## ScCuGa in C2/m
r2SCAN results
E_above_hull: 34 meV atom⁻¹
cohesive energy: 4.11 eV atom⁻¹
electronic density of states at the Fermi level N(EF): 0.38 per eV per atom
bare Sommerfeld coefficient: 2.67 mJ/(mol K²)
D_calc: 6.01 g cm⁻³

## HfFe4Ir intermetallic in F-43m, no. 216
r2SCAN results
E_above_hull: 95 meV atom⁻¹
cohesive energy: 5.61 eV atom⁻¹
electronic density of states at the Fermi level N(EF): 0.68 per eV per atom
bare Sommerfeld coefficient: 9.66 mJ/(mol K²)
D_calc: 12.2 g cm⁻³
ΔHf (incl. SOC): -0.262 eV atom⁻¹

## CaEu2Po3 in P-3m1
r2SCAN+rVV10 results
E_above_hull: 4 meV atom⁻¹
cohesive energy: 4.05 eV atom⁻¹
electronic density of states at the Fermi level N(EF): 0.07 per eV per atom
bare Sommerfeld coefficient: 1.08 mJ/(mol K²)
D_calc: 7.42 g cm⁻³
ΔHf (incl. SOC): -1.549 eV atom⁻¹

## Sc3Ni8Ir intermetallic in R3m, no. 160
r2SCAN results
E_above_hull: 46 meV atom⁻¹
cohesive energy: 5.12 eV atom⁻¹
electronic density of states at the Fermi level N(EF): 0.85 per eV per atom
bare Sommerfeld coefficient: 23.9 mJ/(mol K²)
D_calc: 8.51 g cm⁻³
ΔHf (incl. SOC): -0.415 eV atom⁻¹

## YHgTl intermetallic in P-3m1, no. 164
r2SCAN results
E_above_hull: 14 meV atom⁻¹
cohesive energy: 2.65 eV atom⁻¹
electronic density of states at the Fermi level N(EF): 0.17 per eV per atom
bare Sommerfeld coefficient: 1.23 mJ/(mol K²)
D_calc: 10.61 g cm⁻³
ΔHf (incl. SOC): -0.502 eV atom⁻¹

## InBi5 intermetallic in Cmmm, no. 65
r2SCAN+rVV10 results
E_above_hull: 163 meV atom⁻¹
cohesive energy: 2.41 eV atom⁻¹
electronic density of states at the Fermi level N(EF): 0.58 per eV per atom
bare Sommerfeld coefficient: 8.16 mJ/(mol K²)
D_calc: 10.41 g cm⁻³
ΔHf (incl. SOC): 0.151 eV atom⁻¹

## LiMgPdSn-type CrFeCoGa
r2SCAN results
E_above_hull: 182 meV atom⁻¹
cohesive energy: 3.92 eV atom⁻¹
electronic density of states at the Fermi level N(EF): 0.33 per eV per atom
bare Sommerfeld coefficient: 3.12 mJ/(mol K²)
D_calc: 8.16 g cm⁻³

## Ti4FeZn3 in P4/mmm
r2SCAN results
E_above_hull: 18 meV atom⁻¹
cohesive energy: 3.71 eV atom⁻¹
electronic density of states at the Fermi level N(EF): 0.36 per eV per atom
bare Sommerfeld coefficient: 6.88 mJ/(mol K²)
D_calc: 6.17 g cm⁻³

## Sr5Si3H in I4/mcm, no. 140
r2SCAN results
E_above_hull: 2 meV atom⁻¹
cohesive energy: 3.34 eV atom⁻¹
electronic density of states at the Fermi level N(EF): 0.46 per eV per atom
bare Sommerfeld coefficient: 9.72 mJ/(mol K²)
D_calc: 3.39 g cm⁻³

## niobium vanadium carbide NbV3C2 in Imma, no. 74
r2SCAN results
E_above_hull: 101 meV atom⁻¹
cohesive energy: 6.42 eV atom⁻¹
electronic density of states at the Fermi level N(EF): 0.65 per eV per atom
bare Sommerfeld coefficient: 9.24 mJ/(mol K²)
D_calc: 6.30 g cm⁻³

## Y4FeAg intermetallic in C2/c, no. 15
r2SCAN results
E_above_hull: 95 meV atom⁻¹
cohesive energy: 4.02 eV atom⁻¹
electronic density of states at the Fermi level N(EF): 0.93 per eV per atom
bare Sommerfeld coefficient: 13.14 mJ/(mol K²)
D_calc: 5.41 g cm⁻³

## GaSbTe2 in R-3m, no. 166
r2SCAN+rVV10 results
E_above_hull: 136 meV atom⁻¹
cohesive energy: 2.84 eV atom⁻¹
electronic density of states at the Fermi level N(EF): 0.03 per eV per atom
bare Sommerfeld coefficient: 0.32 mJ/(mol K²)
D_calc: 6.44 g cm⁻³
ΔHf (incl. SOC): -0.124 eV atom⁻¹

## magnesium cobalt arsenide Mg2Co12As7 in P-6, no. 174
r2SCAN results
E_above_hull: 82 meV atom⁻¹
cohesive energy: 3.98 eV atom⁻¹
electronic density of states at the Fermi level N(EF): 0.24 per eV per atom
bare Sommerfeld coefficient: 11.8 mJ/(mol K²)
D_calc: 7.91 g cm⁻³

## Sr6Au2In intermetallic in Immm, no. 71
r2SCAN results
E_above_hull: 31 meV atom⁻¹
cohesive energy: 2.74 eV atom⁻¹
electronic density of states at the Fermi level N(EF): 0.75 per eV per atom
bare Sommerfeld coefficient: 15.93 mJ/(mol K²)
D_calc: 5.14 g cm⁻³
ΔHf (incl. SOC): -0.521 eV atom⁻¹

## Sc2Ag2Al intermetallic in Cmmm, no. 65
r2SCAN results
E_above_hull: 73 meV atom⁻¹
cohesive energy: 3.77 eV atom⁻¹
electronic density of states at the Fermi level N(EF): 0.68 per eV per atom
bare Sommerfeld coefficient: 8.00 mJ/(mol K²)
D_calc: 5.72 g cm⁻³

## potassium ytterbium sulfide KYbS2 in R-3m, no. 166
r2SCAN results
E_above_hull: 0.0 meV atom⁻¹
cohesive energy: 4.13 eV atom⁻¹
electronic density of states at the Fermi level N(EF): 0.48 per eV per atom
bare Sommerfeld coefficient: 4.48 mJ/(mol K²)
D_calc: 4.54 g cm⁻³
ΔHf (incl. SOC): -1.963 eV atom⁻¹

## lanthanum rhodium boride LaRh4B4 in P42/n, no. 86
r2SCAN results
E_above_hull: 19 meV atom⁻¹
cohesive energy: 6.26 eV atom⁻¹
electronic density of states at the Fermi level N(EF): 0.28 per eV per atom
bare Sommerfeld coefficient: 5.94 mJ/(mol K²)
D_calc: 8.56 g cm⁻³

## lanthanum palladium arsenide LaPdAs in P-6m2, no. 187
r2SCAN results
E_above_hull: 18 meV atom⁻¹
cohesive energy: 5.01 eV atom⁻¹
electronic density of states at the Fermi level N(EF): 0.26 per eV per atom
bare Sommerfeld coefficient: 1.86 mJ/(mol K²)
D_calc: 7.87 g cm⁻³

## Hf2ZrGa intermetallic in P4/mmm, no. 123
r2SCAN results
E_above_hull: 93 meV atom⁻¹
cohesive energy: 5.60 eV atom⁻¹
electronic density of states at the Fermi level N(EF): 0.72 per eV per atom
bare Sommerfeld coefficient: 6.76 mJ/(mol K²)
D_calc: 10.74 g cm⁻³
ΔHf (incl. SOC): -0.281 eV atom⁻¹

## BiNiON in P4/nmm, no. 129
r2SCAN results
E_above_hull: 421 meV atom⁻¹
cohesive energy: 3.81 eV atom⁻¹
electronic density of states at the Fermi level N(EF): 0.20 per eV per atom
bare Sommerfeld coefficient: 1.88 mJ/(mol K²)
D_calc: 9.14 g cm⁻³
ΔHf (incl. SOC): -0.063 eV atom⁻¹

## titanium molybdenum silicide Ti2MoSi2 in P4/mbm, no. 127
r2SCAN results
E_above_hull: 0.0 meV atom⁻¹
cohesive energy: 5.62 eV atom⁻¹
electronic density of states at the Fermi level N(EF): 0.33 per eV per atom
bare Sommerfeld coefficient: 3.85 mJ/(mol K²)
D_calc: 5.58 g cm⁻³

## Fe6IrPt5 intermetallic in Immm, no. 71
r2SCAN results
E_above_hull: 13 meV atom⁻¹
cohesive energy: 5.60 eV atom⁻¹
electronic density of states at the Fermi level N(EF): 0.36 per eV per atom
bare Sommerfeld coefficient: 10.2 mJ/(mol K²)
D_calc: 15.05 g cm⁻³
ΔHf (incl. SOC): -0.294 eV atom⁻¹

## CrB-type YCo in Cmcm
r2SCAN results
E_above_hull: 17 meV atom⁻¹
cohesive energy: 4.52 eV atom⁻¹
electronic density of states at the Fermi level N(EF): 0.26 per eV per atom
bare Sommerfeld coefficient: 1.22 mJ/(mol K²)
D_calc: 5.87 g cm⁻³

## lanthanum tin arsenide La10Sn3As3 in P-62m, no. 189
r2SCAN results
E_above_hull: 78 meV atom⁻¹
cohesive energy: 4.63 eV atom⁻¹
electronic density of states at the Fermi level N(EF): 0.77 per eV per atom
bare Sommerfeld coefficient: 29.0 mJ/(mol K²)
D_calc: 6.45 g cm⁻³
ΔHf (incl. SOC): -1.030 eV atom⁻¹

## Mo5Cr intermetallic in Cmmm, no. 65
r2SCAN results
E_above_hull: 86 meV atom⁻¹
cohesive energy: 5.19 eV atom⁻¹
electronic density of states at the Fermi level N(EF): 0.45 per eV per atom
bare Sommerfeld coefficient: 6.42 mJ/(mol K²)
D_calc: 9.74 g cm⁻³

## SrZnGe in P-6m2
r2SCAN results
E_above_hull: 30 meV atom⁻¹
cohesive energy: 2.98 eV atom⁻¹
electronic density of states at the Fermi level N(EF): 0.34 per eV per atom
bare Sommerfeld coefficient: 2.37 mJ/(mol K²)
D_calc: 5.07 g cm⁻³

## La4As2PSe in P2/m
r2SCAN+rVV10 results
E_above_hull: 6 meV atom⁻¹
cohesive energy: 5.65 eV atom⁻¹
electronic density of states at the Fermi level N(EF): 0.26 per eV per atom
bare Sommerfeld coefficient: 4.80 mJ/(mol K²)
D_calc: 5.91 g cm⁻³

## Sr3Ca6Mg in P21/m
r2SCAN results
E_above_hull: 42 meV atom⁻¹
cohesive energy: 1.94 eV atom⁻¹
electronic density of states at the Fermi level N(EF): 1.21 per eV per atom
bare Sommerfeld coefficient: 28.6 mJ/(mol K²)
D_calc: 1.96 g cm⁻³

## SrPdSn intermetallic in Pnma, no. 62
r2SCAN results
E_above_hull: 19 meV atom⁻¹
cohesive energy: 3.84 eV atom⁻¹
electronic density of states at the Fermi level N(EF): 0.38 per eV per atom
bare Sommerfeld coefficient: 2.70 mJ/(mol K²)
D_calc: 6.98 g cm⁻³
ΔHf (incl. SOC): -0.787 eV atom⁻¹

## tungsten telluride WTe3 in P21/c, no. 14
r2SCAN+rVV10 results
E_above_hull: 79 meV atom⁻¹
cohesive energy: 3.98 eV atom⁻¹
electronic density of states at the Fermi level N(EF): 0.26 per eV per atom
bare Sommerfeld coefficient: 2.48 mJ/(mol K²)
D_calc: 8.46 g cm⁻³
ΔHf (incl. SOC): 0.006 eV atom⁻¹

## Hf2CoNi9 in P4/mmm
r2SCAN results
E_above_hull: 58 meV atom⁻¹
cohesive energy: 5.22 eV atom⁻¹
electronic density of states at the Fermi level N(EF): 0.75 per eV per atom
bare Sommerfeld coefficient: 21.2 mJ/(mol K²)
D_calc: 10.9 g cm⁻³
ΔHf (incl. SOC): -0.285 eV atom⁻¹

## W7Co6 intermetallic in R-3m, no. 166
r2SCAN results
E_above_hull: 91 meV atom⁻¹
cohesive energy: 6.38 eV atom⁻¹
electronic density of states at the Fermi level N(EF): 0.84 per eV per atom
bare Sommerfeld coefficient: 25.6 mJ/(mol K²)
D_calc: 16.12 g cm⁻³
ΔHf (incl. SOC): 0.099 eV atom⁻¹